* PbTe(100) (Fm3̄m)/TiO₂(100) (P4₂/mnm) heterojunction: r2SCAN+rVV10 with HSE06 band edges barrier height for holes going from PbTe to TiO₂ 3.06 eV, barrier height for electrons going from TiO₂ to PbTe 0.0749 eV
* KF·2H2O (space group Pmc21), Cl on O's site, site 2a at 0 0.3 0.29, in the growth that favours it most: r2SCAN+rVV10 with HSE06 band edges formation energy (EF = Eg/2) 2.04 eV
* Cu₂GeHgSTe₃ (space group #8), (110) surface, terminated by Te over Cu: r2SCAN+rVV10 work function Φ 5.44 eV
* CaNb₂O₂₁P₆ (space group #12): r2SCAN shifted to the HSE06 gap optical absorption edge at 1 μm⁻¹ (direct transitions only) 4.47 eV, theoretical absorption edge offset above Eg 0.42 eV, optical absorption edge at 10 μm⁻¹ (direct transitions only) 4.84 eV, direct-transition absorption coefficient α(589 nm) 0.00 per μm, ideal PCE at 0.5 μm absorber thickness (direct transitions only) 0.0 %
* BaHfSe₃ (space group #62): r2SCAN+rVV10 theoretical minimum direct band gap 1.22 eV
* PaBrCl4 (space group Pnnm): r2SCAN+rVV10 ⟨V_Bader⟩(Pa) 18.3 Å³, ⟨V_Bader⟩(Br) 38.9 Å³, ⟨V_Bader⟩(Cl) 33.6 Å³
* Tl3Pb2BiSe6 (space group C2/m): r2SCAN+rVV10 density of states at the Fermi level with spin-orbit coupling 0.47 per eV per atom
* Rb2VAs2 (space group Ibam): r2SCAN+rVV10 valence-band separation Ev1 − Ev2 within the VBM spin channel 0.10 eV
* AlGa₂O₆Sc (space group #12): PBEsol lowest zone-centre optic mode frequency (negative when imaginary) -87.86 1/cm, one-third of the trace of the high-frequency dielectric tensor 4.445, static refractive index n(0) averaged over directions 2.108
* rutile GeO₂, Geᵢ: r2SCAN with HSE06 band edges (remark: further charges may be stable) zero-phonon energy for hole capture at a centre of charge +2 1.95 eV, reorganisation energy λ for hole capture by a centre of charge +2 1.28 eV, mean energy of the phonons coupled to hole capture by a centre of charge +2 71 meV, lower limit on the Huang–Rhys factor for hole capture by a center of charge +2 18.1, classical activation barrier to radiationless hole capture at a centre of charge +2 0.09 eV
* Br₃CuRb₂ (space group #62): r2SCAN+rVV10 dNN(Cu–Br) 2.45 Å, dNN(Rb–Br) 3.38 Å
* M-Nb₂O₅, under uniaxial strain of +2% in the [110] direction: r²SCAN conduction-band effective mass 0.60 m_e [observed: unstrained Nb2O5 (phase not stated): electron mass = 3 m_e (density-of-states)]
* InB5O8(OH)2 (space group C2), holes: HSE06 + spin-orbit coupling (remark: The holes are so heavy that they may hop rather than move in bands, which the calculation assumes) Seebeck coefficient S at T = 300 K and doping concentration 1e+18 cm⁻³ 786 uV/K, Seebeck coefficient S at T = 300 K and doping concentration 1e+19 cm⁻³ 588 uV/K, Seebeck coefficient S at T = 300 K and doping concentration 1e+20 cm⁻³ 390 uV/K, Seebeck coefficient S at T = 300 K and doping concentration 1e+21 cm⁻³ 192 uV/K
* AsGa₃InN₃ (space group #156): r2SCAN+D3(BJ) average DOS within approximately ±0.2 eV of the Fermi level 0.068 states/eV per atom
* Ba₂NiO₆Sb (space group #225): r2SCAN+U average volume per atom 13.3 Å^3/atom
* Y3Ag3TiS8 (space group R-3m), holes: HSE06 + spin-orbit coupling max. power factor/τ (T = 300 K) 23 ×10¹⁰ W/(m K² s), max. power factor/τ (T = 600 K) 47 ×10¹⁰ W/(m K² s), max. power factor/τ (T = 900 K) 77 ×10¹⁰ W/(m K² s)
* double perovskite Ca₂O₆ScTa: r²SCAN electron–LO-phonon coupling constant αe 2.58, polaronic binding energy of a conduction electron 210 meV, average longitudinal optical (LO) phonon energy 79 meV
* IrMgRh₁₄ (space group #123): r²SCAN DOS(EF) 1.06 per eV per atom
* PdRh2Te6 (space group C2/m): r2SCAN+rVV10 (remark: metallic, and in good metals electrons carry most of the heat) bulk/shear modulus ratio 2.42, compressional wave velocity 3.93 km/s, transverse elastic wave velocity vt 2.03 km/s, mean acoustic wave velocity 2.27 km/s, T_Debye 233 K, minimal lattice thermal conductivity (k_min) 0.53 W/(m K)
* Fr₂Np₂O₇ (space group #12): r2SCAN+U dNN(Np–O) 1.82 Å, dNN(Fr–O) 3.01 Å
* Br₆InMgTm (space group #163): r2SCAN+rVV10 energy offset between the first and second valence bands 0.58 eV
* K2In2Te3 (space group C2/m): HSE06 theoretical minimum direct band gap 1.63 eV, theoretical band gap including spin-orbit coupling 1.51 eV, theoretical smallest direct gap including spin–orbit coupling (SOC) 1.51 eV
* C₅H₆LiN₃O₃ (space group #14): r2SCAN+rVV10 ⟨V_Bader⟩(Li) 3.1 Å³, ⟨V_Bader⟩(C) 7.3 Å³, ⟨V_Bader⟩(O) 16.1 Å³, ⟨V_Bader⟩(N) 14.9 Å³, ⟨V_Bader⟩(H) 3.5 Å³
* As₂Y₃ (space group #164): r2SCAN+rVV10 electric field gradient (EFG) Vzz at arsenic nuclei 3.60 ×10²¹ V/m², η of the EFG at As 0.00, size of the As NMR quadrupolar coupling CQ 27.0 MHz, As NQR frequency ν_NQR (highest line) 13.5 MHz
* Cu₂FeGaO₄ (space group #164): r2SCAN+U density-of-states mass of conduction electrons 5.0 m_e, effective density of states for electrons at T = 300 K 2.8e+20 cm⁻³, energy separation to the next conduction band of the same spin 0.05 eV, effective mass of a hole (m*h) 4.5 m_e, hole density-of-states effective mass 14 m_e, Nv at 300 K 1.4e+21 cm⁻³
* Ti₃Al(0001) (P6₃/mmc)/Ag₂SeO₄(001) (Fddd) interface: r2SCAN+rVV10 (remark: this method failed a lab check: work of separation) work of separation 6.42 J/m²
* Al(OH)₂I·2H₂O (space group #15): r2SCAN+rVV10 shifted to the HSE06 gap long-wavelength limit of the optical refractive index n∞ 1.66, optical dielectric constant 2.74, n(589 nm) 1.68, double refraction at long wavelengths 0.057, Δn at 589 nm 0.061, νd 37
* BiMg₅ (space group #189), (101̄0) surface, 9.6 Å thick: PBEsol surface formation energy 0.75 J/m²
* BCdLiO₃ (space group #2), (001) surface: r2SCAN+rVV10 surface semilocal EA 3.12 eV, surface semilocal IP 6.21 eV
* CoCuLa₃ (space group #2): r²SCAN Drude plasma frequency 2.27 eV, rms band velocity at the Fermi level 2.48 ×10⁵ m/s, ρλ 25.5 ×10⁻¹⁶ Ω m², smallest principal plasma frequency 2.15 eV, ωp,max 2.38 eV, product of resistivity and electron mean free path along the most favourable axis 23.1 ×10⁻¹⁶ Ω m²
* ordered Cd₀.₅Zn₀.₅Te₀.₅Se₀.₅ (space group #9): HSE06 + spin-orbit coupling conductivity-to-relaxation-time ratio (undoped, most conductive direction, 900 K) 0.00019 ×10¹⁸ per Ω m s, intrinsic conductivity per relaxation time σ/τ at 900 K along the second most conductive axis 0.00017 ×10¹⁸ per Ω m s, smallest principal value of intrinsic σ/τ at 900 K 0.00017 ×10¹⁸ per Ω m s
* Cs2Hg6S7 (space group P42nm): r2SCAN+rVV10 density-of-states mass of conduction electrons 0.19 m_e, effective density of states for electrons at T = 300 K 2.1e+18 cm⁻³, splitting between the lowest and second-lowest conduction bands 1.00 eV, effective mass of a hole (m*h) 0.85 m_e, hole density-of-states effective mass 1.8 m_e, Nv at 300 K 6.1e+19 cm⁻³